Computed values

When BiSb2AsO6 in P2_1 is calculated with r2SCAN+rVV10, the calculated density is 6.35 g/cm^3 and the cohesive energy per atom is 4.20 eV/atom.

We ran r2SCAN+rVV10 on mackinawite (FeS) in P4/nmm and found that its calculated density is 3.97 g/cm^3, its energy relative to competing phases is -32 meV atom⁻¹ and its cohesive energy per atom is 4.53 eV/atom. Experiment gives it a density of 4.3 g/cm³ (mackinawite, natural mineral, minor Ni, calculated from X-ray cell). Experiment gives FeS (phase not stated) a cohesive energy of 792 kJ/mol (heats of formation).

We ran r2SCAN+rVV10 on alpha-As2Te3 in C2/m and found that its calculated density is 6.04 g/cm^3, its energy relative to competing phases is -7 meV atom⁻¹ and its cohesive energy per atom is 2.73 eV/atom. As measured, As2Te3 (C2/m) has a density of 6.25 g/cm³ (monoclinic) and a cohesive energy of 2.64 eV per atom (heats of formation).

We ran r²SCAN on cubic Cu2Se and found that its calculated density is 7.11 g/cm^3, its cohesive energy per atom is 3.47 eV/atom and its total DOS at the Fermi energy is 0.011 per eV per atom. Experimentally, Cu2Se (Fm-3m) has a density of 7.1 g/cm³ (α). Experimentally, Cu2Se (phase not stated) has a cohesive energy of 3.34 eV per atom (heats of formation).

We ran r²SCAN on CsZn2AuSe3 in P222_1 and found that its calculated density is 6.09 g/cm^3, its energy relative to competing phases is 78 meV atom⁻¹ and its cohesive energy per atom is 2.89 eV/atom.

We ran r²SCAN on Lu6AgC2Bi in R-3m and found that its calculated density is 10.79 g/cm^3, its cohesive energy per atom is 5.20 eV/atom and its total DOS at the Fermi energy is 0.16 per eV per atom.

When NaLi2PdH3 in P4/mmm is calculated with GGA-PBEsol, the calculated density is 3.21 g/cm^3 and the total DOS at the Fermi energy is 0.06 per eV per atom.

When Lu3O4I in P4/mmm is calculated with r²SCAN, the calculated density is 8.73 g/cm^3, the energy relative to competing phases is 166 meV atom⁻¹ and the cohesive energy per atom is 6.54 eV/atom.

We ran r2SCAN+rVV10 on Cs2BiBr6 in Fm-3m and found that its calculated density is 4.93 g/cm^3, its energy relative to competing phases is 30 meV atom⁻¹, its cohesive energy per atom is 2.77 eV/atom and its total DOS at the Fermi energy is 0.42 per eV per atom.

When Rb5Co3O8 in Cc is calculated with r2SCAN+U, the calculated density is 4.09 g/cm^3.

When YThTeBr5 in Pm is calculated with r2SCAN+rVV10, the calculated density is 5.71 g/cm^3, the energy relative to competing phases is 59 meV atom⁻¹ and the cohesive energy per atom is 4.44 eV/atom.

When Zr2TiVSb2 in P-4m2 is calculated with r²SCAN, the calculated density is 7.25 g/cm^3, the energy relative to competing phases is 6 meV atom⁻¹, the cohesive energy per atom is 4.95 eV/atom and the total DOS at the Fermi energy is 0.52 per eV per atom.

When TlGeBr3 in R-3 is calculated with r²SCAN, the calculated density is 4.57 g/cm^3, the energy relative to competing phases is 30 meV atom⁻¹ and the cohesive energy per atom is 2.73 eV/atom.

We ran r2SCAN+rVV10 on Hg3UO6 in R-3 and found that its calculated density is 9.89 g/cm^3, its energy relative to competing phases is 175 meV atom⁻¹ and its cohesive energy per atom is 3.92 eV/atom.

When CdSO4·H2O in P2_1/c is calculated with r2SCAN+rVV10, the calculated density is 3.97 g/cm^3, the energy relative to competing phases is -16 meV atom⁻¹ and the cohesive energy per atom is 4.02 eV/atom. When CdSO4·H2O (P21/c) is measured, the density is 3.79 g/cm³ (293 K).

When HfRhCoAl in P4mm is calculated with GGA-PBEsol, the calculated density is 10.70 g/cm^3, the average nearest-neighbour interatomic distance is 2.611 Å, the a is 3.115 Å, the cell parameter along the c axis is 5.874 Å and the mean Hf-site bond distance (CN = 14) is 2.847 Å.

We ran r²SCAN on Li2Zn3Ga in P63/mmc and found that its calculated density is 4.99 g/cm^3, its cohesive energy per atom is 1.96 eV/atom and its total DOS at the Fermi energy is 0.27 per eV per atom.

When Hg2MnTeO6 in R-3 is calculated with r2SCAN+U, the calculated density is 9.05 g/cm^3 and the total DOS at the Fermi energy is 0.01 per eV per atom.

We ran r²SCAN on Sr2GaSi3 in P3m1 and found that its calculated density is 3.89 g/cm^3, its energy relative to competing phases is 21 meV atom⁻¹, its cohesive energy per atom is 3.87 eV/atom and its total DOS at the Fermi energy is 0.28 per eV per atom.

When LaMg3As3 in R3m is calculated with r²SCAN, the calculated density is 4.37 g/cm^3, the energy relative to competing phases is 32 meV atom⁻¹ and the cohesive energy per atom is 3.59 eV/atom.

We ran r²SCAN on ScCu2 in I4/mmm and found that its calculated density is 6.42 g/cm^3, its cohesive energy per atom is 4.18 eV/atom and its total DOS at the Fermi energy is 0.36 per eV per atom.

When NaVAs in P4/nmm is calculated with r²SCAN, the calculated density is 4.27 g/cm^3, the energy relative to competing phases is 7 meV atom⁻¹, the cohesive energy per atom is 3.45 eV/atom and the total DOS at the Fermi energy is 0.02 per eV per atom.

When KBaCeTaO6 in F-43m is calculated with r2SCAN+rVV10, the calculated density is 6.55 g/cm^3, the energy relative to competing phases is 17 meV atom⁻¹ and the cohesive energy per atom is 6.54 eV/atom.

When Li2Si2O5 in Pbcn is calculated with r²SCAN, the calculated density is 2.51 g/cm^3 and the cohesive energy per atom is 5.80 eV/atom. Experiment gives Li2Si2O5 (phase not stated) a density of 2.454 g/cm³.

When Cs3CuO3 in P-62m is calculated with r²SCAN, the calculated density is 4.88 g/cm^3, the energy relative to competing phases is 41 meV atom⁻¹ and the cohesive energy per atom is 3.18 eV/atom.

When Li7Sn in Im-3m is calculated with GGA-PBE, the calculated density is 1.86 g/cm^3, the cohesive energy per atom is 1.96 eV/atom and the total DOS at the Fermi energy is 0.62 per eV per atom.

When BaMg2Ge2 in I4/mmm is calculated with r2SCAN+rVV10, the calculated density is 4.50 g/cm^3, the energy relative to competing phases is -14 meV atom⁻¹, the cohesive energy per atom is 3.37 eV/atom and the total DOS at the Fermi energy is 0.18 per eV per atom.

We ran r2SCAN+U on CsCoCl4 in P2_1/c and found that its calculated density is 3.22 g/cm^3 and its energy relative to competing phases is 115 meV atom⁻¹.

We ran r²SCAN on Ca2GaAs in Cmcm and found that its calculated density is 3.38 g/cm^3, its energy relative to competing phases is 193 meV atom⁻¹, its cohesive energy per atom is 3.35 eV/atom and its total DOS at the Fermi energy is 0.49 per eV per atom.

We ran r2SCAN+U on SrCoGe2O6 in C2/c and found that its calculated density is 5.11 g/cm^3 and its energy relative to competing phases is -5 meV atom⁻¹.

When CsCu2Br3 in Cmcm is calculated with r2SCAN+rVV10, the calculated density is 4.95 g/cm^3, the energy relative to competing phases is 1 meV atom⁻¹ and the cohesive energy per atom is 3.18 eV/atom.

When Li4HfTe4 in P2/m is calculated with r²SCAN, the calculated density is 4.88 g/cm^3, the energy relative to competing phases is 103 meV atom⁻¹ and the cohesive energy per atom is 3.44 eV/atom.